Computed values

[r2SCAN meta-GGA] ThCrS3 (space group Pnma), (100) surface, 7.1 Å film (remark: not the ground state): calculated bandgap = 0.96 eV